When Ba$_{2}$FeO$_{6}$Sc [Fm-3m] (at 600 K) is calculated with r2SCAN+U, the 100 × F$_{cubic}$/F$_{harmonic}$ at classical thermal displacements is 21, the percent of heat-carrying phonon scattering due to four-phonon processes is 11 and the coherences' conductivity κ$_{C}$ as a percentage of total lattice thermal conductivity is 11. We ran r2SCAN meta-GGA on Ag$_{2}$BaGeSn [P4/nmm] and found that its Bader volume averaged over Ba sites is 26.8 Å³, its Bader volume averaged over Ag sites is 23.0 Å³, its Bader volume averaged over Sn sites is 27.6 Å³ and its Bader volume averaged over Ge sites is 23.4 Å³. We ran r2SCAN+D3(BJ) on ordered K$_{0.5}$Na$_{0.5}$Zn$_{0.5}$Cd$_{0.5}$Sb$_{0.5}$As$_{0.5}$ [P3m1] and found that its electron band mass is 0.06 m₀. When GdIO$_{4}$W [C2/m] is calculated with r2SCAN meta-GGA, the I-site V$_{zz}$ is 15.8 ×10²¹ V/m², the η of the EFG at I is 0.10, the magnitude of the I quadrupole coupling constant is 263 MHz and the highest I NQR frequency is 78.7 MHz. We ran r2SCAN+rVV10 with HSE06 band edges on the aluminum self-interstitial in Al$_{3}$As$_{5}$Ba$_{3}$ [R-3c] and found that its zero-phonon transition energy for electron capture by the q = +2 defect is 1.36 eV, its relaxation energy for electron capture in charge state +2 is 0.43 eV, its peak photon energy emitted if electron capture by the +2 charge state is radiative is 0.93 eV and its full width at half maximum of the emission band at 300 K for electron capture at charge +2 is 0.36 eV. When BaO$_{3}$Sn$_{2}$ [C2] is calculated with r2SCAN meta-GGA, the energy above the ground-state hull is 92 meV per atom, the cohesive energy is 4.81 eV/atom, the theoretical density is 5.49 g/cm^3 and the energy of formation including the spin-orbit interaction is -1.954 eV/atom. We ran r2SCAN with spin–orbit coupling on thorium triselenide (ThSe$_{3}$) [P2$_{1}$/m] (remark: The undoped crystal's own electrons and holes change the coefficient by 10 μV/K or more up to 10¹⁸ per cm³ at 900 K, and the second set's often at heavier doping and lower temperature too. Those values hang on the gap, and on giving electrons and holes the same relaxation time. r2SCAN usually makes a gap too narrow. HSE06 gives these bands a gap of 2.04 eV) and found that its intrinsic carrier concentration at 900 K is 5.6e+16 cm⁻³. When InSb$_{2}$Te [C2/m] is calculated with r2SCAN+rVV10, the free-carrier plasma energy without interband screening is 5.37 eV, the unscreened plasma energy (minimum over polarisation directions) is 3.74 eV, the ħω of the lowest plasmon is 5.34 eV, the localised surface plasmon Q factor (−ε$_{1}$/ε$_{2}$) for 633 nm light is 0.69, the percentage of solar radiation absorbed by an opaque slab is 29 % and the T$_{vis}$ of a 10 nm film is 15 %.